Pb7C3 (lead carbide) [Imm2, #44] by DFT (LDA) -> unit cell volume 474.3 Å³, number of formula units Z 2
vanadium(II) selenide [R-3m, #166] by r2SCAN+rVV10 -> unit cell volume (hexagonal axes, Z = 9) 330.3 Å³
Hf-Mo compound Hf2Mo [C2/m, #12] by DFT-PBEsol -> unit cell volume (Z = 4) 228.5 Å³
GeSi11C12 [Pm] by DFT-r2SCAN -> unit cell volume 251.0 Å³, number of formula units Z 1, volume per atom 10.46 Å³
MoPTe [P63/mmc] by r2SCAN+D4 -> unit cell volume (Z = 4) 250.4 Å³
double perovskite AlCa2NbO6 by DFT-r2SCAN -> unit cell volume 221.0 Å³, number of formula units Z 2
As2CsSbZn4 [R-3m, #166] by DFT-r2SCAN -> unit cell volume (hexagonal axes) 599.3 Å³, number of formula units Z 3
Cs2LiMnCl6 (cesium lithium manganese chloride) [C2/m, #12] by r2SCAN+U+rVV10 -> unit cell volume (Z = 2) 530.4 Å³